Simulation summary

Q: What does r2SCAN meta-GGA give for HgBaO$_2$ [No. 166]?
A: The unit cell volume (hexagonal axes) is 286.2 Å³ and the number of atoms in the cell is 12.

Q: What does r2SCAN meta-GGA give for IrRu$_5$MoW [No. 38]?
A: The unit cell volume (16 atoms) is 225.0 Å³.

Task: estimate the DFT (PBE) result for Si-I.
Answer: unit cell volume (8 atoms) 164.1 Å³

Task: estimate the r²SCAN+U+rVV10 result for VInK$_2$Cl$_6$ [No. 2].
Answer: unit cell volume 277.1 Å³ and number of formula units Z 1

Task: estimate the HSE06 hybrid DFT result for ZnInGe3 [Cm].
Answer: unit cell volume (Z = 2) 210.9 Å³

Q: What does PET-OMAD-S (machine-learned potential) give for Ga$_4$CuPd$_3$La$_2$ [No. 115] (remark: doubtful: it relaxed to a cell whose proportions differ from the given one's by over 8%)?
A: The unit cell volume is 188.7 Å³ and the number of formula units Z is 1.

Task: estimate the HSE06 hybrid DFT result for Al4SeS5 [C2].
Answer: unit cell volume 352.8 Å³ and number of atoms in the cell 20

Task: estimate the DFT-LDA result for NiZnAs [P4/nmm].
Answer: unit cell volume 82.42 Å³ and number of atoms in the cell 6